{"compound": "AgAl with Zn on 5 of 10 Ag sites", "method": "DFT (r2SCAN)", "volume change on formation from the elements [%]": -0.654, "energy of formation ΔEf [eV/atom]": -0.00805, "energy with respect to the most stable combination of other phases [eV/atom]": 0.010}
{"compound": "AuIn2 with Zn on 3 of 7 Au sites", "method": "DFT (r2SCAN)", "volume change on formation from the elements [%]": 2.64, "energy of formation ΔEf [eV/atom]": -0.183, "energy with respect to the most stable combination of other phases [eV/atom]": -0.0052}
{"compound": "Cu3Sn with 12/30 substitution of Cu atoms by Ni and 1/10 substitution of Sn atoms by Zn", "method": "DFT (r2SCAN)", "volume change on formation from the elements [%]": -11.66, "energy of formation ΔEf [eV/atom]": -0.0755, "energy with respect to the most stable combination of other phases [eV/atom]": 0.0718}
{"compound": "Ni13Ga9", "method": "DFT (r2SCAN)", "volume change on formation from the elements [%]": -15.0, "energy of formation ΔEf [kJ/mol]": -799, "energy with respect to the most stable combination of other phases [kJ/mol]": -13.9, "tensile modulus [GPa]": 194, "bulk modulus of elasticity [GPa]": 175, "elastic shear modulus [GPa]": 74}
{"compound": "Ni3Sn2", "method": "DFT (r2SCAN)", "volume change on formation from the elements [%]": -14.3, "energy of formation ΔEf [kJ/mol]": -128.0, "energy with respect to the most stable combination of other phases [kJ/mol]": -18.5, "tensile modulus [GPa]": 178, "bulk modulus of elasticity [GPa]": 147, "elastic shear modulus [GPa]": 69}
{"compound": "Au3In with Ga substituted for 3 of the 6 In atoms", "method": "DFT (r2SCAN)", "remark": "it fails the test of stability", "volume change on formation from the elements [%]": -2.63, "energy of formation ΔEf [eV/atom]": -0.0994, "energy with respect to the most stable combination of other phases [eV/atom]": 0.027}
{"compound": "CuSn with Ag substituted for 3 of the 10 Cu atoms", "method": "DFT (r2SCAN)", "volume change on formation from the elements [%]": -2.11, "energy of formation ΔEf [eV/atom]": -0.0144, "energy with respect to the most stable combination of other phases [eV/atom]": 0.025}
{"compound": "Ni2Al3 with Co substituted for 1 of the 8 Ni atoms", "method": "DFT (r2SCAN)", "volume change on formation from the elements [%]": -1.92, "energy of formation ΔEf [eV/atom]": -0.610, "energy with respect to the most stable combination of other phases [eV/atom]": 0.010}
{"compound": "PtPb2", "method": "DFT (r2SCAN)", "volume change on formation from the elements [%]": -7.93, "energy of formation ΔEf [kJ/mol]": -49.5, "energy with respect to the most stable combination of other phases [kJ/mol]": 16.5, "tensile modulus [GPa]": 45.9, "bulk modulus of elasticity [GPa]": 83, "elastic shear modulus [GPa]": 16}
{"compound": "CuSn", "method": "DFT (r2SCAN)", "volume change on formation from the elements [%]": -4.72, "energy of formation ΔEf [kJ/mol]": -10.00, "energy with respect to the most stable combination of other phases [kJ/mol]": -3.2}
{"compound": "Au5Sn with 4/20 substitution of Au atoms by Pt and 1/4 substitution of Sn atoms by Pb", "method": "DFT (r2SCAN)", "remark": "it fails the test of stability", "volume change on formation from the elements [%]": -3.13, "energy of formation ΔEf [eV/atom]": -0.0531, "energy with respect to the most stable combination of other phases [eV/atom]": 0.1398}
{"compound": "Pd5Ga2", "method": "DFT (r2SCAN)", "volume change on formation from the elements [%]": -9.16, "energy of formation ΔEf [kJ/mol]": -391.02, "energy with respect to the most stable combination of other phases [kJ/mol]": 0.49, "tensile modulus [GPa]": 154.500, "bulk modulus of elasticity [GPa]": 168.2, "elastic shear modulus [GPa]": 57.4}
{"compound": "Pd2Ga", "method": "DFT (r2SCAN)", "volume change on formation from the elements [%]": -10.7, "energy of formation ΔEf [kJ/mol]": -189.3, "energy with respect to the most stable combination of other phases [kJ/mol]": -10.2}
{"compound": "Au7Ga2 with Bi on 3 of 6 Ga sites", "method": "DFT (r2SCAN)", "remark": "it fails the test of stability", "volume change on formation from the elements [%]": -1.76, "energy of formation ΔEf [eV/atom]": 0.0150, "energy with respect to the most stable combination of other phases [eV/atom]": 0.063}
{"compound": "PdSn3", "method": "DFT (r2SCAN)", "volume change on formation from the elements [%]": -5.93, "energy of formation ΔEf [kJ/mol]": -116.0, "energy with respect to the most stable combination of other phases [kJ/mol]": 5.6, "tensile modulus [GPa]": 82.8, "bulk modulus of elasticity [GPa]": 73, "elastic shear modulus [GPa]": 32}
{"compound": "Ni2In3 with 4/8 substitution of Ni atoms by Co and 4/12 substitution of In atoms by Sb", "method": "DFT (r2SCAN)", "remark": "it fails the test of stability", "volume change on formation from the elements [%]": -15.7, "energy of formation ΔEf [eV/atom]": -0.01027, "energy with respect to the most stable combination of other phases [eV/atom]": 0.18}